According to r2SCAN meta-GGA, Nb substituting for Ge in A15 Mo3Ge (Pm-3n) (12.5% Nb) has a unit-cell edge length a of 4.957 angstrom, a ⟨d⟩ from the doped site to its 12 NNs of 2.809 angstrom and a relative change in volume per atom of 1.333 %.

According to HSEsol, C2Cr3MoNb (Cm) (under uniaxial strain of +1% in the [001] direction) (remark: doubtful: the average over energy may be far from the value at the Fermi level itself, and can even change the other way) has a mean density of states in a window of roughly ±0.2 eV centred on EF of 0.418 states/eV per atom.

According to r2SCAN meta-GGA, perovskite GdInO3 has a ΔEf of -2.77 eV per atom.

According to r2SCAN meta-GGA, B4PAsSb2 (Amm2) (at 1 GPa) has a Debye temperature from elastic wave velocities of 610.8 K.

At the r2SCAN meta-GGA level, MoNb12O33 (P1) shows a distance to the convex hull of 0.0 meV/atom, a cohesive energy per atom of 6.67 eV per atom and a density of 4.53 g/cm³.

According to r2SCANh, Li4O22PoTa7 (R-3) has a calculated band gap of 1.63 eV.

According to r2SCAN+rVV10, GaLaSb2 (P6/mmm) has a resistivity–mean free path product along the worst axis of 59.9 ×10⁻¹⁶ Ω m².

According to r2SCAN+rVV10, AsSeSi (Pnna) has a Pugh's ductility index (B/G) of 1.53, a longitudinal speed of sound of 3.68 km s⁻¹, a shear-wave speed cs of 2.18 km s⁻¹, an average acoustic velocity of 2.41 km s⁻¹, a θD of 247 K and a minimum lattice thermal conductivity κ_min of 0.53 W m⁻¹ K⁻¹.

According to r2SCAN meta-GGA, a self-trapped hole in GaO4V (C2/m) has an E_trap of 0.49 eV, a level position above the VBM of 1.43 eV, a lattice deformation energy of 0.94 eV and a hopping barrier of 0.14 eV.

According to r2SCAN meta-GGA, GdPtSn (P-62m) has a magnitude of the Gd spin magnetic moment with spin-orbit coupling of 7.05 μB and a total spin moment (SOC included) of 7.19 μB per formula unit.

According to r2SCAN+SOC, electrons in BS3Tl (P2_1/c) has a highest power factor normalised by the relaxation time at 300 K of 7.8 ×10¹⁰ W/(m K² s), a highest power factor normalised by the relaxation time at 600 K of 18 ×10¹⁰ W/(m K² s) and a highest power factor normalised by the relaxation time at 900 K of 24 ×10¹⁰ W/(m K² s).

At the r2SCAN meta-GGA level, CaIrSn2 (Cmcm) shows an average phonon frequency of the Ca atoms of 166 cm⁻¹, an average phonon frequency of the Ir atoms of 106 cm⁻¹ and an average phonon frequency of the Sn atoms of 128 cm⁻¹.

According to r2SCAN meta-GGA, ordered Sr0.5Ca0.5Ni2Ge (P-6m2) has an average volume of strontium atoms by Bader partitioning of 20.2 Å³, an average volume of calcium atoms by Bader partitioning of 14.6 Å³, an average volume of nickel atoms by Bader partitioning of 17.0 Å³ and an average volume of germanium atoms by Bader partitioning of 21.5 Å³.

At the r2SCAN with HSE06 band edges level, a Ni atom occupying a Mg lattice site in Mg2SSe2Zn (Cmc2_1) shows a trap level Et − Ev (0/+1) of 0.55 eV, a trap depth Ec − Et (0/+1) of 2.98 eV, a trap level Et − Ev (-1/0) of 2.54 eV and a trap depth Ec − Et (-1/0) of 0.99 eV.

At the r2SCAN meta-GGA level, In4O12Sn3 (P1) (remark: signs depend on the cell's orientation) shows an electro-optical coefficient r11 of 0.42 pm/V, an electro-optical coefficient r21 of 0.24 pm/V, an electro-optical coefficient r42 of -0.24 pm/V, an electro-optical coefficient r12 of 0.22 pm/V, an electro-optical coefficient r61 of -0.22 pm/V and an electro-optical coefficient r62 of 0.18 pm/V.

At the r2SCAN meta-GGA level, Ca3AlN3 (Cmce) shows a square root of the per-axis mean-square displacement (MSD) of Ca at 0 K of 0.049 angstrom, a square root of the per-axis mean-square displacement (MSD) of Al at 0 K of 0.045 angstrom and a square root of the per-axis mean-square displacement (MSD) of N at 0 K of 0.059 angstrom.

According to r2SCAN+rVV10, C24H40N2O4 (P-1) has an elastic stiffness constant C45 of 0.2 GPa, an elastic stiffness constant C46 of 0.8 GPa and an elastic stiffness constant C56 of 0.8 GPa.

According to r2SCAN+rVV10, Li2SnTe4U (P2/m) has a largest local spin moment inside an integration sphere of 2.21 μB.

According to r2SCAN meta-GGA, the 193Ir Mössbauer spectrum of Sc3IrO (Cmcm) has a chemical isomer shift of Ir relative to iridium metal of 2.14 mm/s.

At the r2SCAN+SOC level, holes in LaBN2 (P-1) shows a highest power factor normalised by the relaxation time at 300 K of 11 ×10¹⁰ W/(m K² s), a highest power factor normalised by the relaxation time at 600 K of 17 ×10¹⁰ W/(m K² s) and a highest power factor normalised by the relaxation time at 900 K of 20 ×10¹⁰ W/(m K² s).

According to r2SCAN+rVV10, β-H2O4U has a first-neighbor distance r(O–H) of 0.98 angstrom and a first-neighbor distance r(U–O) of 1.80 angstrom.

At the r2SCAN with HSE06 band edges level, the Si(111)/La5Si3 interface shows a Schottky barrier height for electrons of 0.409 eV and a Schottky barrier height for holes of 0.710 eV.

At the r2SCAN meta-GGA level, Ba2NNbO3 (Cmcm) shows a 5p-projected electron count per Ba site in the occupied bands of 5.9, a centre of gravity of the occupied Ba 5p states with respect to the top of the valence band of -11.73 eV, a 4d-projected electron count per Nb site in the occupied bands of 2.7, a centre of gravity of the occupied Nb 4d states with respect to the top of the valence band of -3.70 eV, a 2p-projected electron count per O site in the occupied bands of 5.2 and a centre of gravity of the occupied O 2p states with respect to the top of the valence band of -2.63 eV.

According to HSE06 hybrid DFT, La2PaS6Tl2 (C2/m) has a calculated band gap of 2.12 eV.

According to r2SCAN meta-GGA, CsScSe2 (C2/c) has a density of 3.546 g/cm³, an average nearest-neighbor distance ⟨dNN⟩ of 2.878 angstrom, a unit-cell edge length a of 8.361 angstrom, a b of 12.53 angstrom, a unit-cell parameter c of 6.662 angstrom and a lattice parameter β (conventional cell) of 115.7 degrees.

At the r2SCAN meta-GGA level, In2Pd2Zn (Immm) shows a ΔEf of -0.46 eV per atom.

According to SevenNet-0 (machine-learned potential), MoNi5 (Cmmm) (remark: without LO-TO splitting) has a highest phonon wavenumber at q = 0 (without LO–TO splitting) of 279 cm⁻¹.

According to SevenNet-l3i5 (machine-learned potential), NbRuMo4 (Cmmm) has an average volume per atom of 16.0 A^3/atom.

According to r2SCAN+U, CrMg14MnO16 (Pmmm) has a 3d-projected electron count per Mn site in the occupied bands of 5.2, a centre of gravity of the occupied Mn 3d states with respect to the top of the valence band of -4.61 eV, a 3d-projected electron count per Cr site in the occupied bands of 4.5, a centre of gravity of the occupied Cr 3d states with respect to the top of the valence band of -2.95 eV, a 2p-projected electron count per O site in the occupied bands of 5.5 and a centre of gravity of the occupied O 2p states with respect to the top of the valence band of -6.00 eV.

According to r2SCAN with HSE06 band edges, a Zr atom occupying a Sc lattice site in CaO4Sc2 (Cmcm) (growth conditions most conducive to defect formation) (remark: further charges may be stable) has a defect formation energy at mid-gap of -1.60 eV.

At the r2SCAN+rVV10 with HSE06 band edges level, a film of Fm-3m Pd(111) on R3m KNO3(11-20) (remark: this method failed a lab check: a barrier's change between two metals on one substrate) shows a Schottky barrier height for electrons of 1.46 eV and a Schottky barrier height for holes of 3.59 eV.

According to r2SCAN+rVV10, Cs10Po4S (I4/m) has a 5p-projected electron count per Cs site in the occupied bands of 6.0, a centre of gravity of the occupied Cs 5p states with respect to the top of the valence band of -8.67 eV, a 6p-projected electron count per Po site in the occupied bands of 5.3, a centre of gravity of the occupied Po 6p states with respect to the top of the valence band of -0.27 eV, a 3p-projected electron count per S site in the occupied bands of 5.4 and a centre of gravity of the occupied S 3p states with respect to the top of the valence band of -0.41 eV.